Calculated properties

r2SCAN run on Sr2CuPoO6 in I4/m finished: magnetisation μ_0M = 0.088 T
r2SCAN run on Y₆PdS₄ (yttrium palladium sulfide) in Cmcm finished: magnetisation μ_0M = 0.026 T, spin polarization at the Fermi level = -2 %
r2SCAN+rVV10 run on K₂CuMnSe₄ (potassium copper manganese selenide) in Fddd finished: magnetisation μ_0M = 0.11 T, spin polarization at the Fermi level = 100 %
r2SCAN+U run on Sr₆PuO₈ (strontium plutonium oxide) in Fm3̄m finished: magnetisation μ_0M = 0.17 T
r2SCAN run on PuHS in P6̄m2 finished: magnetisation μ_0M = 1.20 T, spin polarization at the Fermi level = 100 %
r2SCAN run on NiSbF in Pmmn finished: magnetisation μ_0M = 0.048 T, spin polarization at the Fermi level = -32 %
r2SCAN+U run on Mn4O7F in Pc finished: magnetisation μ_0M = 1.31 T, spin polarization at the Fermi level = 100 %
r2SCAN run on intermetallic RhPd₃ in Pm3̄m finished: magnetisation μ_0M = 0.49 T, spin polarization at the Fermi level = -51 %
r2SCAN run on intermetallic CaY₃Ir in P2₁/m finished: magnetisation μ_0M = 0.047 T, spin polarization at the Fermi level = 4 %
r2SCAN+U run on CrTaO₅ (chromium tantalum oxide) in Pnma finished: magnetisation μ_0M = 0.10 T, spin polarization at the Fermi level = 100 %
r2SCAN run on Rb₃Na₂AgF₉ (rubidium sodium silver fluoride) in C2/m finished: magnetisation μ_0M = 0.048 T, spin polarization at the Fermi level = 99 %
r2SCAN+rVV10 run on Cs2Np2PuTe6 in C2/m finished: magnetisation μ_0M = 0.30 T, spin polarization at the Fermi level = 100 %
r2SCAN run on intermetallic EuPt₄In in F4̄3m finished: magnetisation μ_0M = 0.70 T, spin polarization at the Fermi level = 52 %
r2SCAN+rVV10 run on VTeSe₄ in C2/m finished: magnetisation μ_0M = 0.087 T, spin polarization at the Fermi level = 54 %
r2SCAN+rVV10 run on RbPuSnTe₃ (rubidium plutonium tin telluride) in P2₁/m finished: magnetisation μ_0M = 0.25 T
r2SCAN+U+rVV10 run on Tl₄CrBr₇ (thallium chromium bromide) in C2/m finished: magnetisation μ_0M = 0.094 T, spin polarization at the Fermi level = 50 %
r2SCAN+rVV10 run on C₆H₁₄Cl₂CuN₆O₄ in P2₁/c finished: magnetisation μ_0M = 0.037 T
r2SCAN run on CrNi5Ir6 in C2/m finished: magnetisation μ_0M = 0.043 T, spin polarization at the Fermi level = -15 %
r2SCAN+U run on TlPu₂I₆ (thallium plutonium iodide) in P3̄1m finished: magnetisation μ_0M = 0.30 T
r2SCAN+rVV10 run on Na₄Ac₃PuS₈ (sodium actinium plutonium sulfide) in R3̄m finished: magnetisation μ_0M = 0.14 T
r2SCAN run on La₂Fe₁₂P₇ (lanthanum iron phosphide) in Pm finished: magnetisation μ_0M = 0.001 T, spin polarization at the Fermi level = 6 %
r2SCAN run on Hf2Zr7Rh2 in C2/m finished: magnetisation μ_0M = 0.003 T, spin polarization at the Fermi level = 1 %
r2SCAN run on intermetallic Ba₆PdCu in P3̄1c finished: magnetisation μ_0M = 0.011 T, spin polarization at the Fermi level = -4 %
r2SCAN run on Co2Pd8Pt in C2/m finished: magnetisation μ_0M = 0.52 T, spin polarization at the Fermi level = -52 %